1. La6SbS5 (C2/m): r2SCAN+rVV10 shear modulus of elasticity 42.0 GPa, elastic modulus 107 GPa, Poisson's ratio σ 0.28, D_calc 5.76 g/cm^3, bulk modulus of elasticity 79.8 GPa, Ranganathan–Ostoja-Starzewski anisotropy index 2.0
2. Mn2Pd5Cu (I4/mmm): r2SCAN meta-GGA shear modulus of elasticity 61 GPa, elastic modulus 163 GPa
3. TaCoNiRh (Pmmm): r2SCAN meta-GGA shear modulus of elasticity 135 GPa, elastic modulus 343 GPa, Poisson's ratio σ 0.27, D_calc 13 g/cm^3, bulk modulus of elasticity 251 GPa, Ranganathan–Ostoja-Starzewski anisotropy index 0.47
4. La4RuCd (F-43m): r2SCAN meta-GGA shear modulus of elasticity 15.2 GPa, elastic modulus 41.4 GPa, Poisson's ratio σ 0.36, D_calc 7.12 g/cm^3, bulk modulus of elasticity 49.3 GPa, Ranganathan–Ostoja-Starzewski anisotropy index 0.01
5. La2Ni4GaGe3 (P-4m2): r2SCAN meta-GGA shear modulus of elasticity 43.2 GPa, elastic modulus 116 GPa, Poisson's ratio σ 0.34, D_calc 7.77 g/cm^3, bulk modulus of elasticity 119 GPa, Ranganathan–Ostoja-Starzewski anisotropy index 0.69
6. W2Al5 (P4/mbm): r2SCAN meta-GGA shear modulus of elasticity 88.9 GPa, elastic modulus 224 GPa, Poisson's ratio σ 0.26, D_calc 7.36 g/cm^3, bulk modulus of elasticity 153 GPa, Ranganathan–Ostoja-Starzewski anisotropy index 0.67
7. LiAgC2 (P-6m2): r2SCAN meta-GGA shear modulus of elasticity 19.3 GPa, elastic modulus 50.6 GPa, Poisson's ratio σ 0.31, D_calc 3.52 g/cm^3, bulk modulus of elasticity 27.5 GPa, Ranganathan–Ostoja-Starzewski anisotropy index 27
8. Ni2Co3Te3O16 (Cm): r2SCAN+U shear modulus of elasticity 62.6 GPa, elastic modulus 158 GPa, Poisson's ratio σ 0.26, D_calc 5.68 g/cm^3, bulk modulus of elasticity 102 GPa, Ranganathan–Ostoja-Starzewski anisotropy index 0.89
9. MoNiP (P-62m): r2SCAN meta-GGA shear modulus of elasticity 101 GPa, elastic modulus 269 GPa
10. PdAuTe4 (P2/m): r2SCAN+rVV10 shear modulus of elasticity 28.3 GPa, elastic modulus 68.7 GPa, Poisson's ratio σ 0.21, D_calc 8.72 g/cm^3, bulk modulus of elasticity 35.9 GPa, Ranganathan–Ostoja-Starzewski anisotropy index 1.4
11. Ti8ON3 (C2/m): r2SCAN meta-GGA shear modulus of elasticity 82.9 GPa, elastic modulus 217 GPa, Poisson's ratio σ 0.31, D_calc 4.97 g/cm^3, bulk modulus of elasticity 191 GPa, Ranganathan–Ostoja-Starzewski anisotropy index 6.1
12. lead hexathiohypodiphosphate (Pb2P2S6) (P21/c): r2SCAN meta-GGA shear modulus of elasticity 15.7 GPa, elastic modulus 40.7 GPa, Poisson's ratio σ 0.30, D_calc 4.65 g/cm^3, bulk modulus of elasticity 33.3 GPa, Ranganathan–Ostoja-Starzewski anisotropy index 0.58; vs experiment: density = 4.79 g/cm³ (monoclinic, single crystal, X-ray)